Simulation summary

Within r²SCAN, orthorhombic Hf<sub>2</sub>PdSi<sub>2</sub> [Immm] is found to have a longest distance from Si to its first shell of neighbours of 2.424 Å.